Computed values

| Crystal | Space group | Case | Functional | Remark | Result |
|---|---|---|---|---|---|
| SnCl2 | C2/m | sheet, 2 layers | r2SCAN+rVV10 | - | cleaving energy 0.31 J m⁻² |
| Cu₃NbS₄ (100) (P4̄3m)/SrTiO₃ (100) (Pm3̄m) stack | - | - | r2SCAN+rVV10 with HSE06 band edges | - | barrier height for holes going from Cu₃NbS₄ to SrTiO₃ -0.13 eV; barrier height for electrons going from SrTiO₃ to Cu₃NbS₄ -0.89 eV |
| Li₂GeO₃ (lithium metagermanate) | Cmc2₁, #36 | - | PBE+D3 | - | highest vibrational frequency at Γ including longitudinal-transverse optical splitting 871 cm⁻¹ |
| Ga₀.₆₂₅Al₀.₃₇₅As/In₀.₃₇₅Al₀.₂₅Ga₀.₃₇₅P heterostructure, coherently strained to (001)-oriented GaAs | - | - | HSE06 + SOC | - | barrier height for electrons going from Ga0.625Al0.375As to In0.375Al0.25Ga0.375P -0.069 eV; barrier height for holes going from Ga0.625Al0.375As to In0.375Al0.25Ga0.375P 0.376 eV; theoretical E_g(Ga0.625Al0.375As) 1.812 eV; theoretical E_g(In₀.₃₇₅Al₀.₂₅Ga₀.₃₇₅P) 2.119 eV |
| Ca3Zr2O7 | Cmcm | - | DFT-r2SCAN | - | electron band mass 0.76 m₀ |
| SbVO4 | I41md | neutral Sb vacancy, 24-atom cell | DFT-r2SCAN | - | net spin magnetisation per cell 3 μ_B; largest local magnetic moment (spin contribution) 1.231 μ_B |
| film of Bi₂Ir₂O₇ (100) (Fd3̄m) on Bi₄Ge₃O₁₂ (100) (I4̄3d) | - | - | r2SCAN+rVV10 with HSE06 band edges | this method failed a lab check: a barrier's change between two metals on one substrate | p-type Schottky barrier 3.08 eV |
| ScTiCu₄Zn₂ | P4/mmm, #123 | - | DFT-r2SCAN | metallic, and in good metals electrons carry most of the heat | Pugh's ductility index (B/G) 2.58; longitudinal sound velocity 5.15 km/s; sound velocity v_T (shear mode) 2.61 km/s; average elastic wave velocity v_m 2.92 km/s; Debye temperature θ_D 363 K; minimum phonon thermal conductivity 1.0 W/m-K |
| Cs3Cu8Se6 | C2/m | - | DFT-r2SCAN | - | L* (CIELAB colour) 58; a* (CIELAB colour) -3; b* 2; chroma (C*_ab) 3 |
| TaAu₅ | P4/mmm, #123 | - | PET-OMat-S (machine-learned potential) | - | cell volume per atom 17.9 Å^3/atom |
| TeSO₄ | Ima2, #46 | - | DFT-r2SCAN | has imaginary modes | lowest phonon frequency ω_min (imaginary shown as negative) -48 cm⁻¹; frequency of the highest phonon mode 1009 cm⁻¹; highest LO phonon frequency at Γ 1009 cm⁻¹ |
| C₆H₁₂MnO₁₄P₂ | P1̄, #2 | - | r2SCAN+U+rVV10 | - | magnetization 0.18 T |
| Ba₂SrCu₃O₇ | Pmmm, #47 | - | DFT-r2SCAN | - | theoretical E_g 0.00 eV |
| YPdAg | Cmcm, #63 | (130)-oriented surface | RPBE | - | hydrogen adsorption energy calculated with the RPBE functional -0.27 eV; sulfur adsorption energy calculated with the RPBE functional -2.035 eV; hydrogen adsorption energy minus sulfur adsorption energy calculated with the RPBE functional 1.76 eV |
| Tm₃Pt | Pnma, #62 | - | DFT-r2SCAN | - | cell volume per atom 26.0 Å^3/atom |
| L12 VRh₃ | - | In_V, 1-in-8 replacement | DFT (LDA) | - | D(E) averaged from about 0.4 eV below to about 0.4 eV above E_F 0.795 states/eV per atom |
| La₂FeVO₆ | P2₁/c, #14 | element: V | PBEsol+U+V | - | mean U_LR 6.15 eV; linear-response inter-site V averaged over the ligands 0.99 eV; d character of the VBM (PBEsol+U+V) 41 % |
| SrMnTeO6 | P312 | neutral H interstitial, 27-atom cell | DFT-HSE06 | - | theoretical energy gap between occupied and unoccupied states 1.355 eV; net spin magnetisation per cell 8 μ_B; largest local magnetic moment (spin contribution) 2.740 μ_B |
| Cr₃Al₄Ga₄ | Cm, #8 | - | PET-OMat-S (machine-learned potential) | - | modulus of rigidity (Hill average) 68.19 GPa; E_VRH 173.7 GPa; Voigt-Reuss-Hill Poisson ratio ν_VRH 0.274; isotropic aggregate V_P 6.151 km/s; polycrystalline transverse sound velocity 3.434 km/s; Debye temperature Θ_D from the average sound velocity 470.4 K |
| TiTaSi | Fmmm, #69 | - | DFT-r2SCAN | - | formation energy per atom -0.69 eV/atom |
| YSc₂MgIn₄ | R3̄m, #166 | - | DFT-r2SCAN | - | ρλ product along the least favorable axis 18.0 ×10⁻¹⁶ Ω m² |
| spinel titanium disulphide | - | P_Ti, 1-in-16 replacement | r2SCAN+D3(BJ) | - | substitution energy E_sub 4.43 eV |
| BaTeO4 | P21/c | at 300 K | DFT-r2SCAN | - | median group velocity v_g of the heat carriers in the direction of maximum thermal conductivity 1.5 km/s; median lifetime of the phonons responsible for heat conduction along the easiest heat-flow direction 6.2 ps |
| BaIrP | P2₁3, #198 | (100)-oriented surface, terminated by P over Ba | DFT-r2SCAN | - | average surface stress (f_xx + f_yy)/2 (positive in tension) 0.5 N/m |
| SrLa₂Y₅NiBi₆S₂ | R3m, #160 | (101̄16)-oriented surface | RPBE | - | RPBE adsorption energy of OH -1.37 eV; RPBE adsorption energy of CO -1.58 eV; OH adsorption energy minus CO adsorption energy using the RPBE functional 0.20 eV |
| Sr3TeS2 | Immm | interstitial Te, in the growth that favours it most | r2SCAN+rVV10 with HSE06 band edges | - | formation energy at the VBM for charge state +2 1.94 eV; formation energy at the VBM for charge state +1 1.87 eV |
| Fr₂LiEuI₆ | Fm3̄m, #225 | - | r2SCAN+rVV10 | - | cell volume per atom 43.1 Å^3/atom |
| CaTi₄N₆ | Cmcm, #63 | - | DFT-r2SCAN | - | average Bader volume per Ca atom 10.8 Å^3; average Bader volume per Ti atom 7.5 Å^3; average Bader volume per N atom 12.7 Å^3 |
| C4H8N10S8 | P-1 | - | DFT (LDA) | - | electron band mass 1.58 m₀ |
| Pb3Zn3(TeO6)(PO4)2 | P321 | electrons | HSE06 + SOC | - | thermoelectric power (TEP) at 300 K with doping of 1e+18 per cubic centimetre -419 μV/K; thermoelectric power (TEP) at 300 K with doping of 1e+19 per cubic centimetre -227 μV/K; thermoelectric power (TEP) at 300 K with doping of 1e+20 per cubic centimetre -75 μV/K |
| C₁₃H₁₁Cl₂N₂Sb | P2₁/m, #11 | - | r2SCAN+rVV10 | - | cell volume per atom 11.2 Å^3/atom |
| double perovskite Ca₂LaNbO₆ | - | - | DFT-r2SCAN | - | dE_g/dP 13.5 meV/GPa; theoretical change in band gap per unit volumetric strain -1.79 eV; theoretical derivative of the smallest direct gap with respect to ln V -1.10 eV; K 132 GPa |